Simulation summary

formula & symmetry & case & method & remark & result \\
\hline
BaZn₂(AsO₄)₂ & #14 & V_As, Wyckoff 4e, x = 0.06, y = 0.09, z = 0.74 & r²SCAN with HSE06 band edges & - & no. of unpaired electrons for defect charge +3 0.00; no. of unpaired electrons for defect charge +2 1; no. of unpaired electrons for defect charge +1 0.00; no. of unpaired electrons for defect charge 0 1; no. of unpaired electrons for defect charge -1 0.00; no. of unpaired electrons for defect charge -2 1 \\
cation-ordered rock salt Li₃NbO₄ & - & Oᵢ & r²SCAN with HSE06 band edges & - & no. of unpaired electrons for defect charge +2 2; no. of unpaired electrons for defect charge +1 1; no. of unpaired electrons for defect charge 0 0.00; no. of unpaired electrons for defect charge -2 0.00 \\
bixbyite La₂O₃ & - & Laᵢ & r²SCAN with HSE06 band edges & - & no. of unpaired electrons for defect charge +3 0.00; no. of unpaired electrons for defect charge +2 1 \\
olivine-type Mg₂SiS₄ & - & Sᵢ & r²SCAN with HSE06 band edges & - & no. of unpaired electrons for defect charge +2 0.00; no. of unpaired electrons for defect charge +1 1; no. of unpaired electrons for defect charge 0 0.00; no. of unpaired electrons for defect charge -2 0.00 \\
MgCN₂ & #166 & O_N & r²SCAN with HSE06 band edges & - & no. of unpaired electrons for defect charge +1 0.00; no. of unpaired electrons for defect charge 0 1; no. of unpaired electrons for defect charge -1 0.00; no. of unpaired electrons for defect charge -2 1 \\
3R-CuGaO₂ & - & Gaᵢ & r²SCAN with HSE06 band edges & further charges may be stable & no. of unpaired electrons for defect charge +3 0.00; no. of unpaired electrons for defect charge +2 1; no. of unpaired electrons for defect charge +1 0.00 \\
KAgO & #139 & F_O & r²SCAN with HSE06 band edges & - & no. of unpaired electrons for defect charge +1 0.00; no. of unpaired electrons for defect charge 0 1; no. of unpaired electrons for defect charge -1 0.00 \\
MgZn2(AsO4)2 & P21/c & Li on Mg's site & r²SCAN with HSE06 band edges & further charges may be stable & no. of unpaired electrons for defect charge 0 1; no. of unpaired electrons for defect charge -1 0.00 \\
CuAlGeS4 & I-4 & Ga on Ge's site & r²SCAN with HSE06 band edges & further charges may be stable & no. of unpaired electrons for defect charge 0 1; no. of unpaired electrons for defect charge -1 0.00 \\
CsNbB₂O₆ & #31 & V_O, position 2a, x/a = 0, y/b = 0.94, z/c = 0.39 & r²SCAN with HSE06 band edges & further charges may be stable & no. of unpaired electrons for defect charge +2 0.00; no. of unpaired electrons for defect charge +1 1 \\
GeP₂ & #55 & Si_P, Wyckoff site 4h, x = 0.11, y = 0.61, z = 0.5 & r²SCAN+rVV10 with HSE06 band edges & - & no. of unpaired electrons for defect charge 0 1; no. of unpaired electrons for defect charge -1 0.00 \\
BaCl2·H2O & Pnma & H vacancy, site 4c at 0.08 0.25 0.66 & r²SCAN with HSE06 band edges & - & no. of unpaired electrons for defect charge +1 0.00; no. of unpaired electrons for defect charge 0 1; no. of unpaired electrons for defect charge -1 0.00 \\